DFT results

TiMnB4 (P6/mmm) | r2SCAN | quadrupole coupling size (Mn) 17.0 MHz | highest NQR line (Mn) 5.11 MHz | field gradient Vzz (B) 0.71 ×10²¹ V/m² | field gradient's asymmetry (B) 0.00 | quadrupole coupling size (B) 0.694 MHz | highest NQR line (B) 0.347 MHz